At the r2SCAN with HSE06 band edges level, AlGaN<sub>2</sub>(000-1) covered by TiH<sub>2</sub> (remark: this method failed its lab check) shows an electron barrier of 2.27 eV and a hole barrier of 1.91 eV.
According to r²SCAN, delta′-dititanium nitride has a colour CIELAB (L*) of 78, a colour CIELAB (a*) of 0.00, a colour CIELAB (b*) of 1 and a colour CIELAB (C*) of 1.
According to r2SCAN+rVV10, Cs2Tl2Te2Se in C2/m has a states at the Fermi level per eV per atom of its element (Tl 6s) of 0.065, a states at the Fermi level per eV per atom of its element (Tl 6p) of 0.021, a states at the Fermi level per eV per atom of its element (Te 5s) of 0.002, a states at the Fermi level per eV per atom of its element (Te 5p) of 0.16 and a states at the Fermi level per eV per atom of its element (Se 4p) of 0.019.
At the GGA-PBEsol level, CeNi2In in Fm-3m shows a density of 9.047 g/cm³, a mean distance to the nearest neighbour of 2.810 Å, a lattice constant a of 6.490 Å and a mean distance from the Ni site to its 8 nearest neighbours of 2.810 Å.
At the r²SCAN level, KCaVO4 in Cmcm shows a vibrational free energy (50 K) of 64 meV/atom, a vibrational free energy (100 K) of 62 meV/atom, a vibrational free energy (200 K) of 51 meV/atom, a vibrational free energy (298 K) of 32 meV/atom, a vibrational free energy (600 K) of -64 meV/atom and a vibrational free energy (1000 K) of -246 meV/atom.
According to r2SCAN+U+rVV10, SnMnZn<sub>2</sub>O<sub>6</sub> in C2 has a calculated least direct gap of 1.87 eV.
At the r2SCAN+rVV10 level, Mg<sub>4</sub>BAsSe<sub>4</sub> in Cm shows a formation energy of -0.9 eV/atom.
According to r2SCAN+rVV10, ordered Sn<sub>0.75</sub>Ge<sub>0.25</sub>Te in Pm-3m has a bulk modulus of 48 GPa.
According to MACE-MPA-0 (machine-learned potential), Zr<sub>3</sub>Ba<sub>4</sub>O<sub>10</sub> in I4/mmm has a lowest optical phonon at the zone centre (negative if imaginary) of 51.31 cm⁻¹.
According to r²SCAN, Al<sub>5</sub>Ag<sub>4</sub>La<sub>2</sub> in Immm has an elastic constant (C11) of 154 GPa, an elastic constant (C12) of 56.7 GPa, an elastic constant (C13) of 53.6 GPa, an elastic constant (C22) of 147 GPa, an elastic constant (C23) of 47.1 GPa and an elastic constant (C33) of 101 GPa.
According to r²SCAN, Pr<sub>4</sub>K<sub>5</sub>Si<sub>4</sub>O<sub>16</sub>F in I-4 (T = 600 K) has a lattice thermal conductivity of 1.3 W/(m K), an isotopically pure lattice thermal conductivity of 1.3 W/(m K), a lattice thermal conductivity in 100 nm grains of 1.2 W/(m K), a lattice thermal diffusivity of 0.50 mm²/s, an isochoric heat capacity of 2.67 MJ/(m³ K) and a heat capacity weighted anharmonic linewidth percent of frequency of 4.7.
At the r2SCAN, against HSE06's band edges level, interstitial C in Ca3Ta2O8 in I41/a shows a defect's donor level, below the conduction-band bottom of 2.19 eV and a defect's deepest level, from the nearer band edge of 2.72 eV.
According to r²SCAN, a (001)-oriented NbZr<sub>5</sub>C<sub>5</sub> surface in C2/m (terminated by half a plane of Zr over ZrC) has a work function of 2.8 eV.
According to r2SCAN shifted to the HSE06 gap, garnet-type Sc<sub>2</sub>Sr<sub>3</sub>Ge<sub>3</sub>O<sub>12</sub> has a refractive index at long wavelengths of 1.82, an electronic permittivity of 3.31, a refractive index at 589 nm of 1.84, a Abbe number of 48, an onset of direct absorption at 1 per μm of 5.43 eV and a calculated onset above band gap of 0.19 eV.
At the r²SCAN level, tetragonal Ir2TaScLa in I-4m2 shows an electrons per atom (filled shells, Ta 5d) of 3.9, a band centre from the Fermi level (filled shells, Ta 5d) of -2.42 eV, an electrons per atom (filled shells, Ir 5d) of 8.0 and a band centre from the Fermi level (filled shells, Ir 5d) of -3.12 eV.
According to r²SCAN, ordered Hg<sub>0.5</sub>Zn<sub>0.5</sub>Se<sub>0.75</sub>Te<sub>0.25</sub> in C2 has a calculated band gap of 0.4 eV.
According to r2SCAN+U, FeCoCuF<sub>6</sub> in P4<sub>2</sub>nm has a formation energy of -2.2 eV/atom.
At the r²SCAN level, CuYSrSeS<sub>2</sub> in Cmcm shows an energy above hull of 16 meV/atom, a cohesive energy of 4.93 eV/atom and a density of 4.58 g/cm³.
At the r²SCAN level, BaSnSi3O9 in P-6c2 shows a largest shear thickness coupling k2 of 0.8 %, a largest clamped film e31f of 0.23 C/m² and a largest harvesting figure of 0.8 GPa.
At the r²SCAN level, In<sub>2</sub>LiSbTe<sub>2</sub> in I-4m2 ((110) in-plane biaxial strain of +1.5%) shows a lowest optical phonon at the zone centre (negative if imaginary) of 39.34 cm⁻¹.
According to HSE12s, In<sub>2</sub>PtPd in Fm-3m has a lowest optical phonon at the zone centre (negative if imaginary) of 82.56 cm⁻¹.
According to r²SCAN, IrRu<sub>2</sub>V in Ama2 has a magnetisation of 0.073 T and a spin polarisation at Fermi level of -2 %.
According to r²SCAN, ZnLi<sub>4</sub>H<sub>6</sub> in Cc has an energy above hull of 29 meV/atom, a cohesive energy of 2.30 eV/atom and a density of 1.49 g/cm³.
According to MACE-MPA-0 (machine-learned potential), BaNiCu2 in R3m has a volume of 22 Å³/atom.